Calculations on InSb$_{2}$ (P6/mmm, hexagonal) with TPSS (remark: doubtful: it includes the strain energy of another functional's geometry) yield a ΔE$_{f}$ of 0.0 eV/atom. Calculations on CsMn$_{2}$InBr$_{6}$ (C2/c, monoclinic) with r²SCAN+U+rVV10 yield a ΔE$_{f}$ of -1.3 eV/atom.